## Zr2NiSb2 (No. 194)
r²SCAN results
reflectance (450 nm): 46 %
reflectance (550 nm): 49 %
reflectance (633 nm): 47 %
reflectance (650 nm): 47 %

## Ac3Ta2O2N5 (I4/mmm)
r²SCAN results
electron density of states mass: 0.63 m_e
effective density of conduction states at 300 K: 1.3e+19 per cm³
distance to the next conduction band: 0.13 eV
hole mass: 1.1 m_e
hole density of states mass: 2.9 m_e
effective density of valence states at 300 K: 1.2e+20 per cm³

## Cu3NbO4 (No. 121), conduction-band electrons
HSE06 + spin-orbit coupling results
Seebeck coefficient at 300 K (doping 1e+18 per cm³): -411 μV/K
Seebeck coefficient at 300 K (doping 1e+19 per cm³): -219 μV/K
Seebeck coefficient at 300 K (doping 1e+20 per cm³): -70 μV/K

## Tl2CrF6 (No. 164)
CHGNet 0.3.0 (machine-learned potential) results
elastic constant C11: 23.19 GPa
elastic constant C12: 28.29 GPa
elastic constant C13: 9.51 GPa
elastic constant C33: 34.92 GPa
elastic constant C44: -0.34 GPa

## TiSn2NbTe8 (No. 156)
LDA results
formation energy: -0.3 eV per atom

## NaCeMnS3 (No. 62)
r²SCAN results
largest spin moment within a sphere: 3.97 μB
best other order less best altermagnet: -35 meV per magnetic atom

## InAlN2 (Pmc21)
r²SCAN results
shear modulus: 85 GPa
Young's modulus: 220 GPa

## Sr3Te2S (No. 139), fluorine dopant on a tellurium site, at the chemical potential limit most favorable to the defect
r2SCAN+rVV10 with HSE06 band edges results
remark: further charges may be stable
formation energy with Fermi level in mid gap: -0.05 eV

## WCo2 (No. 227)
SCAN results
magnetic moment: 1.3 μB per atom

## Sr4Bi3 (No. 220)
r2SCAN+rVV10 results
electrons per atom (filled shells, Bi 6s): 1.8
band centre from the Fermi level (filled shells, Bi 6s): -9.69 eV
electrons per atom (filled shells, Bi 6p): 4.8
band centre from the Fermi level (filled shells, Bi 6p): -1.04 eV

## BiNiO3 (No. 146), at T = 600 K
r2SCAN+U results
lattice thermal conductivity within one 100 nm grain (a): 2.1 W/(m K)
lattice thermal conductivity within one 100 nm grain (b): 2.1 W/(m K)
lattice thermal conductivity within one 100 nm grain (c): 1.9 W/(m K)

## FeNb2O7 (No. 13)
r2SCAN+U+rVV10 results
formation energy: -2.4 eV per atom

## La2OSeF2 (No. 166), at T = 600 K
r²SCAN results
lattice thermal conductivity (a): 2.1 W/(m K)
lattice thermal conductivity (b): 2.1 W/(m K)
lattice thermal conductivity (c): 1.3 W/(m K)

## CrCoPt6 (No. 123)
r²SCAN results
formation energy: -0.2 eV per atom

## NaScGe2O6 (C2/c)
BEEF-vdW results
remark: doubtful: it includes the strain energy of another functional's geometry
formation energy: -2.3 eV per atom

## FrCoFeF6 (No. 74)
r2SCAN+U results
theoretical least direct gap: 2.12 eV
theoretical band gap with spin-orbit coupling: 1.63 eV

## ThCr2Si2-type KNi2Se2
r²SCAN results
mean Bader charge (K): 0.80 e
mean Bader charge (Ni): 0.39 e
mean Bader charge (Se): -0.79 e

## CaMg2N2 (0001)/RbLuO2 (0001) interface
r2SCAN+rVV10 with HSE06 band edges results
valence offset (film less substrate): -0.57 eV
conduction offset (film less substrate): -2.43 eV

## CaYMg17 (No. 160)
r²SCAN results
plasma frequency: 3.48 eV
rms Fermi velocity: 5.33 ×10⁵ m/s
resistivity times mean free path: 22.9 ×10⁻¹⁶ Ω m²
lowest plasma frequency: 3.39 eV
highest plasma frequency: 3.66 eV
resistivity times mean free path along best axis: 21.0 ×10⁻¹⁶ Ω m²

## CaMgF4 (C2/c), (001) surface, 7.8 Å film
HSE06 results
surface electron affinity: 1.1 eV

## Tl2HSCl (No. 99)
HSE06 results
electron effective mass: 0.35 electron masses

## alpha-NaFeO2
r2SCAN+U results
formation energy: -1.8 eV per atom
experiment: formation enthalpy = -698 kJ/mol (trigonal, 298 K)

## (11-2)-oriented CuAu3Te4 surface (No. 12)
r2SCAN+rVV10 results
surface energy: 0.2 J/m²

## Ba2ZrO4 (001) grown on Pb2ZrTiO6 (110) [perovskite (100)]
r2SCAN+rVV10 results
work of separation: 2.77 J/m²
shortest distance across: 1.96 Å
interface dipole: -2.14 eV

## NaCl-type BaS, self-trapped hole polaron
r2SCAN+rVV10 results
trapping energy: 0.05 eV
level above valence band: 0.60 eV
distortion energy: 0.55 eV

## Ni3O4 (No. 65)
r2SCAN+U results
remark: without LO-TO splitting
highest zone-center phonon: 638 cm⁻¹

## ordered In0.875Al0.125 (No. 225)
HSE06 results
remark: doubtful
density of states within about 0.4 eV of the Fermi level: 0.539 states/eV per atom

## AgBS2 (No. 4)
r2SCAN shifted to the HSE06 gap results
refractive index at 589 nm (along a): 2.44
refractive index at 589 nm (along b): 2.57
refractive index at 589 nm (perpendicular to the ab plane): 2.81

## Sc2MoAg (P4/mmm)
r²SCAN results
states at the Fermi level per eV per atom of its element (Sc 3d): 0.66
states at the Fermi level per eV per atom of its element (Mo 4d): 1.26
states at the Fermi level per eV per atom of its element (Ag 4d): 0.042

## GaHf electrode on a-HfO2
r2SCAN with HSE06 band edges results
remark: a learned potential made the glass; doubtful
hole barrier: 4.187 eV

## Rb2Ag2ThO4 (No. 12)
LDA results
theoretical band gap: 2.3 eV

## TiMnPdCd (No. 47)
r2SCAN+SOC results
remark: doubtful
density of states within about 0.2 eV of the Fermi level: 0.686 states/eV per atom
largest spin moment on one atom: 3.380 μB
largest orbital moment on one atom, in size: 0.016 μB